Calculations on Ti8FeRh3 [P4/mmm] with r²SCAN yield a mean-field ordering temperature of 94 K and a ΘCW of 94 K.
With r²SCAN, we obtain for Yb3Ni6Si2 [Im-3m] a bulk modulus under hydrostatic loading of 113 GPa.
Calculations on a Zn monovacancy in Cu2ZnSiSe2S2 [C2] with r2SCAN with HSE06 band edges (remark: further charges may be stable) yield a (-1/-2) charge transition level above the VBM of 0.38 eV and a (-1/-2) charge transition level below the CBM of 1.67 eV.
With r2SCAN and r2SCAN+rVV10, we obtain for Ag2GaAlSe4 [I-4] (remark: signs depend on the cell's orientation) an electronic contribution to the Pockels coefficient r41 of -2.15 pm/V, an electronic contribution to the Pockels coefficient r63 of -2.06 pm/V, an electronic contribution to the Pockels coefficient r13 of 0.68 pm/V and an electronic contribution to the Pockels coefficient r51 of 0.71 pm/V.
With r2SCAN+rVV10, we obtain for Cs3TlZn2Br8 [P-3m1] an average electron effective mass of 0.46 mₑ.
Calculations on LaZn3N3 [P6_3/mmc] with r²SCAN yield a single-axis rms displacement u_rms (La, 0 K) of 0.033 angstrom, a single-axis rms displacement u_rms (Zn, 0 K) of 0.045 angstrom and a single-axis rms displacement u_rms (N, 0 K) of 0.056 angstrom.
Calculations on 28.1Al2O3–15.8B2O3–28.8CaO–27.3SiO2 glass (mol%) with r2SCAN+rVV10 (remark: a learned potential made the glass; this method failed its lab check; its conductivities tend to be low) yield an Allen-Feldman thermal conductivity at 600 K of 1.05 W m-1 K-1.
With r2SCAN+rVV10, we obtain for a η-Hf4Zn2N(311) slab a surface energy σ of 2.40 J/m^2.
Calculations on FeTiTe2 [Pmna] with r2SCAN+rVV10 yield a Fe-site μ_spin magnitude (incl. SOC) of 2.76 Bohr magnetons and a Ti-site μ_spin magnitude (incl. SOC) of 0.85 Bohr magnetons.
Calculations on an Y3Sc3NiTe2(11-20) slab [P-62m] (terminated by Sc over 2 Y and, on the other side, terminated by 2 Sc over NiTe2) with r²SCAN yield an avg. surface energy γs of 0.91 J/m^2 and a mean surface stress (fxx + fyy)/2 (tension positive) of 0.7 N/m.
With r²SCAN, we obtain for SrZn2F6 [P-31m] an effective mass of conduction electrons within the a–b plane of 0.52 mₑ and an electron m* (∥ c) of 0.58 mₑ.
With r2SCAN+rVV10, we obtain for LuTe3 [Cmcm] a σ_abs/V for a small spherical nanoparticle in water at λ = 400–700 nm of 22 μm²/μm³ and a σ_abs/V for a small spherical nanoparticle in water at λ = 700–1350 nm of 1.8 μm²/μm³.
Calculations on AcIn3 [Pm-3m] with GGA-PBEsol yield a theoretical density of 8.38 g/cm^3, an E_hull (compound itself excluded from the hull) of 54 meV per atom and a DOS at the Fermi level of 0.57 per eV per atom.
With r²SCAN, we obtain for crystalline Ir3Rh on amorphous HfO2 with 4.5 O/nm² between them (remark: a learned potential made the glass) an electrode work function (WF) after interface cleavage of 6.190 eV and a work of separation with slabs frozen at the interface geometry of 1.853 J/m^2.
With HSE, we obtain for Cs2TlIF2 [P4/mmm] a computed band gap of 2.78 eV.
Calculations on La3YSc4Sb4 [I4mm] with GGA-PBEsol yield a B0 of 69 GPa.
Calculations on CuAg4In [P4/mmm] with r²SCAN yield an EFG Vzz (Cu) of 0.11 ×10²¹ V/m², a (Vxx − Vyy)/Vzz at the Cu site of 0.00, a size of the Cu NMR quadrupolar coupling CQ of 0.586 MHz and a highest Cu NQR frequency of 0.293 MHz.
Calculations on PbGe2 [Imm2] (with the lattice vectors of SnGe2) with GGA-PBEsol yield a wavenumber of the lowest-lying optical phonon at the Brillouin zone centre (negative if imaginary) of 25.42 cm⁻¹.
Calculations on LaRhIrP2 [P4/nmm] with r²SCAN yield an EFG Vzz (La) of -0.41 ×10²¹ V/m², a (Vxx − Vyy)/Vzz at the La site of 0.00, a size of the La NMR quadrupolar coupling CQ of 2.04 MHz, a highest La NQR frequency of 0.438 MHz, an EFG Vzz (Rh) of -4.50 ×10²¹ V/m² and a (Vxx − Vyy)/Vzz at the Rh site of 0.00.
With HSE, we obtain for rock-salt MgSe [Fm-3m] a valence band complexity factor Nv*K* from HSE06 of 2.1, a HSE06 hole effective mass along the lightest direction of 0.89 mₑ, a maximum effective mass of holes over all directions with the HSE06 hybrid functional of 0.89 mₑ, a min[E_VB1(k) − E_VB2(k)] for the top two valence bands near the VBM (HSE06) of 0.00 eV, an assured valence-band Fermi surface complexity factor Nv*K* from HSE06 of 2.1 and an assured valence-band density of states effective mass at the HSE06 level of 1.47 mₑ.
Calculations on SrRh2SiGe [P4/nmm] with PET-MAD-S 1.6 (machine-learned potential) yield a volume of 18.0 Å^3/atom.
With r2SCAN with the coupling to phonons, we obtain for TcGe [P213] (spin-orbit: if heavy) a Sommerfeld constant from r2SCAN with any spin-orbit coupling correction included of 5.51 mJ/(mol K²).
Calculations on P2_1 HZO(001) [ferroelectric hafnia (100)] covered by Immm LiC(011) with r2SCAN+rVV10 yield a W_sep of 1.22 J/m^2, a smallest cross-interface atomic separation of 1.81 angstrom and an interface dipole of -1.64 eV.
With GGA-PBEsol, we obtain for Ba2RuN2 [I4/mmm] a B0 of 63 GPa.
Calculations on holes in In4As3P [Pmm2] with HSE06+SOC yield a S (300 K, doping 1e+18 cm⁻³) of 438 μV K⁻¹, a S (300 K, doping 1e+19 cm⁻³) of 250 μV K⁻¹, a S (300 K, doping 1e+20 cm⁻³) of 104 μV K⁻¹ and a S (300 K, doping 1e+21 cm⁻³) of 37 μV K⁻¹.
With r²SCAN, we obtain for SrMg2Ga2N4 [Cm] a modulus of rigidity of 74 GPa and a tensile modulus of 187 GPa.
Calculations on Ti2Ni3Bi3 [P4/nmm] with r2SCAN+rVV10 yield a net magnetization of 0.00 μB per atom.
With r2SCAN with hybrid band edges, we obtain for a-Hf0.8Nb0.2O1.8N0.2 in contact with 4H-SiC (remark: a learned potential made the glass; this method failed a lab check: barrier for electrons) a band offset CBM(insulator) − CBM(semiconductor) of 0.105 eV.
Calculations on Sr3(BO3)2 [Pnnm] with r²SCAN yield a K/μ of 2.48, a speed of longitudinal sound waves of 5.75 km/s, a transverse elastic wave velocity vt of 2.95 km/s, a mean sound speed of 3.30 km/s, a characteristic Debye temperature Θ of 403 K and a minimum phonon thermal conductivity of 1.1 W m-1 K-1.
Calculations on Ba5CaAu3 [P2/m] with r²SCAN yield a volume of 46.5 Å^3/atom.
With r²SCAN, we obtain for CuZnP2O7 [P2_1/c] a P–O nearest-neighbor distance of 1.50 angstrom, a Cu–O nearest-neighbor distance of 1.92 angstrom and a Zn–O nearest-neighbor distance of 2.01 angstrom.
Calculations on Fm-3m aluminum(100) deposited on Pnma PbBi2S4(001) with r2SCAN+rVV10 with HSE06 band edges (remark: this method failed a lab check: a barrier's change between two metals on one substrate) yield a Schottky barrier Φn of -0.297 eV and a Schottky barrier Φp of 1.58 eV.